First-principles data

crystal & space group & functional & result \\
\hline
tetragonal HfTa$_{4}$Nb$_{5}$ & P4/mmm & PET-OMAD-S (machine-learned potential) & cell volume V 179.3 Å³; number of formula units Z 1 \\
tetragonal PbSiGe$_{2}$ & P$\bar{4}$m2 & rSCAN & volume of the unit cell 104.8 Å³; number of formula units Z 1 \\
fcc Sn & - & GFN1-xTB (tight binding) & cell volume V (4 atoms) 80.45 Å³; volume per atom 20.11 Å³ \\
In2Al2PAs3 & Pmm2 & SevenNet-l3i5 (machine-learned potential) & unit-cell volume 205.4 Å³; number of formula units Z 1; volume per atom 25.68 Å³ \\
tetragonal SrAl$_{2}$TiO$_{6}$ & P4/mmm & PBEsol & cell volume 98.65 Å³; number of formula units Z 1; volume per atom 9.865 Å³ \\
orthorhombic Na$_{2}$SiS$_{3}$ & Cmc2$_{1}$ & PBEsol & unit cell volume (24 atoms) 568.7 Å³ \\
monoclinic TaAl$_{5}$ & Cm & SevenNet-l3i5 (machine-learned potential) & unit-cell volume (12 atoms) 196.3 Å³; volume per atom 16.36 Å³ \\
monoclinic Au$_{2}$Br$_{3}$Cl & Pm & r2SCAN+D3(BJ) & volume of the unit cell 168.0 Å³; number of formula units Z 1 \\
trigonal EuMg(SO$_{4}$)$_{2}$ & P$\bar{3}$ & r2SCAN & unit cell volume (12 atoms) 151.1 Å³ \\
kotulskite (PdTe) & - & r2SCAN & unit cell volume (Z = 2) 86.95 Å³ \\
rhombohedral Ag$_{3}$NSeO$_{3}$ & R3c & r2SCAN & cell volume V (hexagonal axes, 48 atoms) 716.6 Å³ \\
zinc-blende GeC & - & revPBE+D3(BJ) & conventional cell volume 94.71 Å³; number of formula units Z 4; volume per atom 11.84 Å³ \\
monoclinic Ba$_{4}$I$_{7}$Cl & Pm & LDA & unit cell volume (12 atoms) 443.3 Å³ \\
triclinic NbBr$_{5}$ & P$\bar{1}$ & PBEsol & cell volume (12 atoms) 379.2 Å³ \\
tetragonal SrPbTi$_{2}$O$_{6}$ & P4mm & PBE & cell volume V (Z = 1) 128.5 Å³ \\
orthorhombic TiZrGe & Pmm2 & SevenNet-0 (machine-learned potential) & unit cell volume 111.3 Å³; number of atoms in the cell 6; volume per atom 18.55 Å³ \\
monoclinic CoAl$_{7}$ & C2/m & EAM (force field) & unit-cell volume (Z = 2) 245.5 Å³; volume per atom 15.34 Å³ \\
Na3VF6 & Ia-3 & HSE06 & cell volume V (Z = 8) 1083 Å³ \\
trigonal CaZn$_{2}$N$_{2}$ & P$\bar{3}$m1 & r2SCAN & conventional cell volume (Z = 1) 61.40 Å³ \\
monoclinic NbZrW$_{2}$C$_{4}$ & P2/m & HSE06 & cell volume (8 atoms) 87.54 Å³; volume per atom 10.94 Å³ \\
cubic HfO2 & Fm-3m & MACE-MPA-0 (machine-learned potential) & unit cell volume 130.5 Å³; number of atoms in the cell 12; volume per atom 10.88 Å³ \\
orthorhombic Co$_{5}$Al & Cmmm & PBEsol & unit-cell volume (12 atoms) 128.9 Å³ \\
tetragonal HfAu & P4/nmm & MACE-MPA-0 (machine-learned potential) & cell volume (4 atoms) 76.83 Å³; volume per atom 19.21 Å³ \\
Li4MnCo3O8 & P2/m & PBE & cell volume (Z = 1) 136.3 Å³ \\
rhombohedral Sc$_{5}$N$_{4}$ & R$\bar{3}$m & r2SCAN & cell volume (hexagonal axes) 349.1 Å³; number of atoms in the cell 27 \\
MnRuAs4 & P2/m & r2SCAN & volume of the conventional unit cell 102.4 Å³; number of atoms in the cell 6 \\
monoclinic Cr$_{2}$TiO$_{6}$ & C2/c & PBE & unit-cell volume 394.6 Å³; number of formula units Z 4 \\
trigonal ZrSi$_{2}$O$_{6}$ & P$\bar{3}$1m & OFR2 & cell volume V 85.12 Å³; number of formula units Z 1 \\
Hg3BeSe4 & I-42m & HSE06 & volume of the unit cell 410.9 Å³; number of formula units Z 2 \\
trigonal In$_{6}$P$_{3}$AsSb$_{2}$ & P3m1 & PET-MAD-S 1.6 (machine-learned potential) & cell volume V 348.1 Å³; number of formula units Z 1; volume per atom 29.01 Å³ \\
NiRh2Pt & I4/mmm & r2SCAN & unit cell volume 108.1 Å³; number of atoms in the cell 8; volume per atom 13.51 Å³ \\
Ti6CrMn3Ir2 & Amm2 & r2SCAN & unit cell volume (Z = 2) 335.2 Å³; volume per atom 13.97 Å³ \\